First-principles data

With r2SCAN shifted to the HSE06 gap, we obtain for orthorhombic AuLuPbS3 in Cmcm a na(589 nm) of 3.13, a real part of the refractive index for E ∥ b at 589 nm of 3.47 and a c-axis refractive index at 589 nm of 3.34.
Calculations on CaCr(PO4)2 in C2/m with r2SCAN+U shifted to the HSE06 gap yield a 589 nm refractive index for polarization 22° off the c-axis of 1.76, a real part of the refractive index for E ∥ b at 589 nm of 2.11 and a refractive index at 589 nm for light polarized at 25° to a of 2.70.
Calculations on monoclinic AcLi2Te4Y in P2/m with r2SCAN+rVV10 shifted to the HSE06 gap yield a n(589 nm) for E ⊥ bc of 2.95, a real part of the refractive index for E ∥ b at 589 nm of 3.07 and a c-axis refractive index at 589 nm of 3.09.
Calculations on monoclinic C9H11FN2O5 in P21 with r2SCAN+rVV10 shifted to the HSE06 gap yield a 589 nm refractive index for polarization 38° off the c-axis of 1.52, a real part of the refractive index for E ∥ b at 589 nm of 1.71 and a refractive index at 589 nm for light polarized at 34° to a of 1.83.
With r2SCAN shifted to the HSE06 gap, we obtain for triclinic Ac2NpO8U in P-1 a RI at 589 nm (vibration direction 37° from b) of 2.01, a refractive index at 589 nm for light polarized at 39° to a of 2.24 and a 589 nm refractive index for polarization 46° off the c-axis of 2.31.
Calculations on triclinic C28H18N4O4S4 in P-1 with r2SCAN+rVV10 shifted to the HSE06 gap yield a refractive index at 589 nm for light polarized at 23° to a of 1.88, a RI at 589 nm (vibration direction 45° from b) of 2.07 and a 589 nm refractive index for polarization 33° off the c-axis of 2.17.
Calculations on monoclinic AgS2 in Cc with r2SCAN shifted to the HSE06 gap yield a n(589 nm) nearly ⊥ ab of 2.52, a real part of the refractive index for E ∥ b at 589 nm of 2.91 and a refractive index at 589 nm for light polarized at 5° to a of 2.92.
With r2SCAN+rVV10 shifted to the HSE06 gap, we obtain for monoclinic Ag2CeTe4Tl2 in C2/m a n(589 nm) nearly ⊥ ab of 3.76, a real part of the refractive index for E ∥ b at 589 nm of 3.56 and a refractive index at 589 nm for light polarized at 5° to a of 3.55.
With r2SCAN shifted to the HSE06 gap, we obtain for Na2LaBiO4 in P2/m a n(589 nm) for E ⊥ bc of 2.08, a real part of the refractive index for E ∥ b at 589 nm of 2.24 and a c-axis refractive index at 589 nm of 2.25.
With r2SCAN+rVV10 shifted to the HSE06 gap, we obtain for orthorhombic CsI3Sn in Pnma a na(589 nm) of 3.04, a real part of the refractive index for E ∥ b at 589 nm of 3.22 and a c-axis refractive index at 589 nm of 2.94.
With r2SCAN+U shifted to the HSE06 gap, we obtain for tetragonal CoGaO6Te in P42nm a refractive index perpendicular to the c axis at 589 nm of 2.15 and a c-axis refractive index at 589 nm of 2.31.
With r2SCAN+rVV10 shifted to the HSE06 gap, we obtain for orthorhombic Ba2S4Sn in Pna21 a na(589 nm) of 2.32, a real part of the refractive index for E ∥ b at 589 nm of 2.30 and a c-axis refractive index at 589 nm of 2.31.
With r2SCAN+rVV10 shifted to the HSE06 gap, we obtain for monoclinic C5H7Cl3O in P21/c a 589 nm refractive index for polarization 9° off the c-axis of 1.65, a real part of the refractive index for E ∥ b at 589 nm of 1.66 and a refractive index nearly perpendicular to (100) at a wavelength of 589 nm of 1.68.
Calculations on C15H10F3N5O2 in P-1 with r2SCAN+rVV10 shifted to the HSE06 gap yield a 589 nm refractive index for polarization 39° off the c-axis of 1.65, a refractive index at 589 nm for light polarized at 32° to a of 2.06 and a RI at 589 nm (vibration direction 17° from b) of 2.14.
With r2SCAN shifted to the HSE06 gap, we obtain for monoclinic Li3Mn2S6U in C2/m a n(589 nm) nearly ⊥ ab of 2.72, a real part of the refractive index for E ∥ b at 589 nm of 3.25 and a refractive index at 589 nm for light polarized at 3° to a of 3.28.
With r2SCAN+U shifted to the HSE06 gap, we obtain for monoclinic Ba2FeHO9V2 in P21/m a refractive index nearly perpendicular to (100) at a wavelength of 589 nm of 2.01, a real part of the refractive index for E ∥ b at 589 nm of 2.03 and a 589 nm refractive index for polarization 8° off the c-axis of 2.10.
With r2SCAN+rVV10 shifted to the HSE06 gap, we obtain for C31H26N2O4S2 in P1 a refractive index at 589 nm for light polarized at 11° to a of 0.83, a n(589 nm) nearly ⊥ ab of 2.22 and a RI at 589 nm (vibration direction 10° from b) of 2.30.
Calculations on monoclinic C5H4BrClCuN in P21/c with r2SCAN+rVV10 shifted to the HSE06 gap yield a real part of the refractive index for E ∥ b at 589 nm of 1.78, a refractive index at 589 nm for light polarized at 39° to a of 2.01 and a 589 nm refractive index for polarization 27° off the c-axis of 2.08.
With r2SCAN+rVV10 shifted to the HSE06 gap, we obtain for monoclinic Ag2BaSe2SiTe2 in C2 a refractive index at 589 nm for light polarized at 19° to a of 2.84, a 589 nm refractive index for polarization 21° off the c-axis of 3.16 and a real part of the refractive index for E ∥ b at 589 nm of 3.17.
Calculations on SrFeTeO6 in P-31c with r2SCAN+U shifted to the HSE06 gap yield a refractive index perpendicular to the c axis at 589 nm of 2.00 and a c-axis refractive index at 589 nm of 1.99.
Calculations on BiAlO3 in Pnma with r2SCAN shifted to the HSE06 gap with spin–orbit coupling yield a na(589 nm) of 2.63, a real part of the refractive index for E ∥ b at 589 nm of 2.68 and a c-axis refractive index at 589 nm of 2.67.
Calculations on orthorhombic AlBa2InTe5 in Cmc21 with r2SCAN+rVV10 shifted to the HSE06 gap yield a na(589 nm) of 3.32, a real part of the refractive index for E ∥ b at 589 nm of 3.14 and a c-axis refractive index at 589 nm of 2.92.
With r2SCAN+rVV10 shifted to the HSE06 gap, we obtain for HgPdCl6 in P-31c a refractive index perpendicular to the c axis at 589 nm of 2.54 and a c-axis refractive index at 589 nm of 2.56.
With r2SCAN+rVV10 shifted to the HSE06 gap, we obtain for orthorhombic ClF3 in Pnma a na(589 nm) of 1.48, a real part of the refractive index for E ∥ b at 589 nm of 1.95 and a c-axis refractive index at 589 nm of 1.55.